Simulation summary

Task: estimate the r2SCAN with HSE06 band edges result for the C_N defect in K₃P₆N₁₁ [P4₁32] (direct coordinates 0.2 0.2 0.2, Wyckoff symbol 8c).
Answer: number of unpaired electrons in the +1 charge state 0.00, number of unpaired electrons in the 0 charge state 1 and number of unpaired electrons in the -1 charge state 0.00

Q: What does r2SCAN with HSE06 band edges give for Mg on Al's site in Al2O3 [Pna21] (site 4a at 0.18 0.66 0.01) (remark: further charges may be stable)?
A: The number of unpaired electrons in the 0 charge state is 1 and the number of unpaired electrons in the -1 charge state is 0.00.

Q: What does r2SCAN with HSE06 band edges give for the C_O defect in Wadsley–Roth Nb₉O₂₁(PO₄) [I4̄] (8g (0.05, 0.12, -0.0)) (remark: By its imaginary polar vibration the perfect crystal would distort at 0 K, and these numbers are for the undistorted form)?
A: The number of unpaired electrons in the +4 charge state is 0.00, the number of unpaired electrons in the +2 charge state is 0.00, the number of unpaired electrons in the +1 charge state is 1 and the number of unpaired electrons in the -2 charge state is 0.00.

Q: What does r2SCAN with HSE06 band edges give for the V_O defect in β-dicalcium silicate (crystallographic site 4e, x/a = 0.15, y/b = 0.17, z/c = 0.14)?
A: The number of unpaired electrons in the +2 charge state is 0.00, the number of unpaired electrons in the 0 charge state is 0.00 and the number of unpaired electrons in the -1 charge state is 1.

Task: estimate the r2SCAN with HSE06 band edges result for the Li_Zn defect in Zn₂AlO₂N [Cmc2₁] (remark: further charges may be stable).
Answer: number of unpaired electrons in the 0 charge state 1 and number of unpaired electrons in the -1 charge state 0.00

Q: What does r2SCAN with HSE06 band edges give for the Oᵢ defect in Ba₂SrTeO₆ [R3̄]?
A: The number of unpaired electrons in the +1 charge state is 1, the number of unpaired electrons in the 0 charge state is 0.00 and the number of unpaired electrons in the -2 charge state is 0.00.

Q: What does r2SCAN+rVV10 with HSE06 band edges give for the S_As defect in ScAsS₃ [Pnma]?
A: The number of unpaired electrons in the +1 charge state is 0.00, the number of unpaired electrons in the 0 charge state is 1 and the number of unpaired electrons in the -1 charge state is 0.00.

Q: What does r2SCAN+rVV10 with HSE06 band edges give for Se on Br's site in PrOBr [P4/nmm]?
A: The number of unpaired electrons in the +3 charge state is 0.00, the number of unpaired electrons in the +1 charge state is 2, the number of unpaired electrons in the 0 charge state is 1 and the number of unpaired electrons in the -1 charge state is 0.00.

Task: estimate the r2SCAN with HSE06 band edges result for the V_Cs defect in CsK₂Ho(PO₄)₂ [P3̄m1] (remark: further charges may be stable).
Answer: number of unpaired electrons in the 0 charge state 1 and number of unpaired electrons in the -1 charge state 0.00

Q: What does r2SCAN with HSE06 band edges give for the F_O defect in barium tungstate [P2₁/c] (crystallographic site 4e, x/a = 0.14, y/b = 0.75, z/c = 0.71) (remark: further charges may be stable)?
A: The number of unpaired electrons in the +1 charge state is 0.00 and the number of unpaired electrons in the 0 charge state is 1.

Q: What does r2SCAN with HSE06 band edges give for interstitial Nb in B-Nb2O5 [C2/c] (remark: further charges may be stable)?
A: The number of unpaired electrons in the +5 charge state is 0.00, the number of unpaired electrons in the +3 charge state is 0.00, the number of unpaired electrons in the +2 charge state is 1 and the number of unpaired electrons in the +1 charge state is 0.00.

Q: What does r2SCAN with HSE06 band edges give for the F_O defect in K₃MnCrO₈ [R3m] (site 3a: 0 0 0.87) (remark: further charges may be stable)?
A: The number of unpaired electrons in the +1 charge state is 0.00 and the number of unpaired electrons in the 0 charge state is 1.